First-principles data

orthorhombic TiNbSi4 (Amm2, no. 38) by DFT (PBEsol) -> density of states within about 0.2 eV of the Fermi level 0.425 states/eV per atom, shear modulus (Hill average) 101.9 GPa, Young's modulus (Hill average) 250.6 GPa, Drude plasma energy (mean over directions) 3.912 eV, resistivity times mean free path, ρλ (mean over directions) 15.11 10⁻¹⁶ Ω m², Poisson's ratio (Hill average) 0.230
BaMg2LaFe (P4/mmm), +2% biaxial strain in the (001) plane by AM05 -> density of states within about 0.2 eV of the Fermi level 0.904 states/eV per atom
WAs (P63/mmc) by DFT (r2SCAN) -> density of states within about 0.2 eV of the Fermi level 0.695 states/eV per atom
La2Pd (R-3m) by DFT (r2SCAN) (remark: doubtful: it relaxed to a cell whose proportions differ from the given one's by over 8%) -> density of states within about 0.2 eV of the Fermi level 1.251 states/eV per atom, mean Fermi velocity 3.494 10⁵ m/s
trigonal Al2Fe7 (P-3m1, no. 164) by DFT (PBEsol) -> density of states within about 0.2 eV of the Fermi level 0.886 states/eV per atom, spin polarisation near the Fermi level -16.94 %, shear modulus (Hill average) 78.62 GPa, Young's modulus (Hill average) 204.2 GPa, elastic constant C11 327.7 GPa, elastic constant C12 102.8 GPa
tetragonal Ru2SrSiP (I4mm, no. 107) by DFT (PBEsol) -> density of states within about 0.2 eV of the Fermi level 0.453 states/eV per atom, shear modulus (Hill average) 76.23 GPa, Young's modulus (Hill average) 180.5 GPa, elastic constant C11 249.1 GPa, elastic constant C12 97.89 GPa, elastic constant C13 47.52 GPa
hexagonal Ga2Pt4TaSc (P-6m2, no. 187), at 3 GPa by DFT (LDA) -> density of states within about 0.2 eV of the Fermi level 0.454 states/eV per atom
tetragonal RuNb5 (P4/mmm, no. 123), +1.6% uniaxial strain along [100], other dimensions held by WC -> density of states within about 0.2 eV of the Fermi level 0.822 states/eV per atom
rhombohedral Al3Se2 (R-3m, no. 166) by LAK -> density of states within about 0.2 eV of the Fermi level 0.278 states/eV per atom
BaYBi (I4/mmm), (100) surface, 9.8 Å film by MVS -> density of states within about 0.2 eV of the Fermi level 1.043 states/eV per atom
rhombohedral Sn4AuNi2 (R-3m, no. 166), (11-20) surface, 8.4 Å film by r²SCAN+rVV10 -> density of states within about 0.2 eV of the Fermi level 0.582 states/eV per atom
orthorhombic VWSiGe3 (Amm2, no. 38) by SCAN -> density of states within about 0.2 eV of the Fermi level 0.344 states/eV per atom